DFT results

monoclinic Ag2HgGeTe2S2 [C2, No. 5], substitutional Sb on the Ge site, in the growth that favours it most by r2SCAN+rVV10 with HSE06 band edges (remark: further charges may be stable) => formation energy E_f of the defect with charge +1 for a Fermi level at the top of the valence band 0.13 eV, formation energy E_f of the defect with charge 0 for a Fermi level at the top of the valence band 0.86 eV, formation energy E_f of the defect with charge -1 for a Fermi level at the top of the valence band 1.58 eV
tetragonal ordered Mg0.5Hg0.5S [P-4m2, No. 115] by DFT-r2SCAN => electron band mass 0.18 m0
Pt9LiAg2 [P-3m1], +0.8% biaxial strain in the (0001) plane by DFT-r2SCAN => lattice constant a 5.606 Å, lattice constant c 6.779 Å, ρ_calc 17.81 g/cm³, mean nearest-neighbour (NN) spacing 2.748 Å, minimum first-shell distance around Pt 2.731 Å, distance from platinum to the furthest atom in its first coordination sphere 2.844 Å
rhombohedral hafnium ruthenium antimonide (Hf3Ru4Sb) [R-3m, No. 166] by DFT-r2SCAN => calculated electronic band gap E_g with SOC included 0.00 eV
TiCo4In [F-43m] by DFT-r2SCAN => average QTAIM charge of Ti 1.38 e, average QTAIM charge of Co -0.38 e, average QTAIM charge of In 0.15 e
monoclinic La6CO2N3 [C2/m, No. 12] by DFT-r2SCAN => abs. cross section per particle volume (small sphere in water, 400–700 nm) 11 μm²/μm³, abs. cross section per particle volume (small sphere in water, 700–1350 nm) 15 μm²/μm³
cubic copper iron rhodium selenide (CuFeRh4Se8) [F-43m, No. 216] by DFT-r2SCAN => electron band mass 8.00 m0
monoclinic NaLiHSiB3O8 [P2_1/c, No. 14] by DFT-HSE06 => ΔE_f -2.4 eV atom⁻¹
ZrNi5Ag2 [I4/mmm] by DFT-r2SCAN => DOS within ~0.2 eV of E_F 0.591 states/eV per atom
tetragonal FeRuIr2 intermetallic [I4/mmm, No. 139] by DFT-r2SCAN => plasma energy ħω_p 3.44 eV, RMS Fermi velocity 2.66 ×10⁵ m/s, electrical resistivity times electron MFP 12.3 ×10⁻¹⁶ Ω m², lowest plasma frequency ω_p 3.18 eV, Drude plasma energy (maximum over directions) 3.56 eV, ρ × λ (best axis) 11.8 ×10⁻¹⁶ Ω m²
Cs2ZnSe2 [I4/mmm] by r2SCAN+rVV10 => ρ_calc 3.66 g/cm³, formation energy with respect to competing phases 152 meV/atom, cohesive energy 2.83 eV atom⁻¹
Na2Zn3SnAs4 [Cm] by DFT-r2SCAN => ΔE_f -0.4 eV atom⁻¹
rhombohedral tantalum gold carbide (Ta6Au2C3) [R-3m, No. 166] by DFT-r2SCAN => ρ_calc 15.74 g/cm³, formation energy with respect to competing phases 12 meV/atom, cohesive energy 7.55 eV atom⁻¹, electronic density of states at the Fermi level N(E_F) 0.31 per eV per atom
monoclinic TiTa2Nb2 intermetallic [C2/m, No. 12] by DFT-r2SCAN => plasma energy ħω_p 5.75 eV, RMS Fermi velocity 3.77 ×10⁵ m/s, electrical resistivity times electron MFP 6.22 ×10⁻¹⁶ Ω m², lowest plasma frequency ω_p 5.60 eV, Drude plasma energy (maximum over directions) 5.98 eV, ρ × λ (best axis) 5.98 ×10⁻¹⁶ Ω m²
tetragonal tungsten nickel boride (W2NiB2) [P4/mbm, No. 127] by DFT-r2SCAN => ε_2^inter(0.5 eV) 54, ε_2^inter(0.75 eV) 39, ε_2^inter(1 eV) 35, ε_2^inter(1.25 eV) 29, ε_2^inter(1.5 eV) 30, ε_2^inter(2 eV) 26
orthorhombic rubidium copper tantalum telluride (RbCu2TaTe4) [Ama2, No. 40] by DFT-HSE06 => calculated direct band gap 1.79 eV, calculated electronic band gap E_g with SOC included 1.71 eV